Simulation summary

Task: estimate the an optimally tuned hybrid (PBE-based, with a spin-orbit correction) result for Y2ZrO5 (C2/c).
Answer: calculated smallest vertical gap minus fundamental gap at the optimally tuned hybrid level 0.00 eV

Q: What does an optimally tuned hybrid (PBE-based, with a spin-orbit correction) give for AlZn2AsSe2 (Cmc21, no. 36)?
A: The calculated smallest vertical gap minus fundamental gap at the optimally tuned hybrid level is 0.00 eV.

Q: What does an optimally tuned hybrid (PBE-based, with a spin-orbit correction) give for K2LiSb3O9 (P-3)?
A: The calculated smallest vertical gap minus fundamental gap at the optimally tuned hybrid level is 0.14 eV.

Q: What does an optimally tuned hybrid (PBE-based, with a spin-orbit correction) give for TiGeO4 (Cmmm)?
A: The calculated smallest vertical gap minus fundamental gap at the optimally tuned hybrid level is 0.00 eV.

Task: estimate the an optimally tuned hybrid (PBE-based) result for pyrite-type SiN2.
Answer: calculated smallest vertical gap minus fundamental gap at the optimally tuned hybrid level 0.60 eV, tuned fraction of short-range exact exchange 26.2 % and WF spread Ω for the orbital used to tune the hybrid 1.42 Å²

Q: What does an optimally tuned hybrid (PBE-based, with a spin-orbit correction) give for RbTlS4 (rubidium thallium sulfide) (P1, no. 1)?
A: The calculated smallest vertical gap minus fundamental gap at the optimally tuned hybrid level is 0.24 eV.